Computed values

Task: estimate the r2SCAN result for ZnAuPdLa in R3m.
Answer: Pd NQCC (absolute value) 140 MHz, highest nuclear quadrupole resonance frequency of palladium 41.9 MHz, Vzz at the Zn nucleus 7.50 ×10²¹ V/m², electric field gradient asymmetry η at the zinc nucleus 0.00, Zn NQCC (absolute value) 22.1 MHz and highest nuclear quadrupole resonance frequency of zinc 6.64 MHz